{"compound": "barium strontium oxide (BaSr₃O₈)", "space_group": "#71", "method": "r²SCAN+D3(BJ)", "remark": "doubtful: it includes the strain energy of another functional's geometry", "energy of mixing ΔE_mix (reference states: BaO₂ and SrO₂, both in space group I4/mmm) [meV/atom]": 18.06}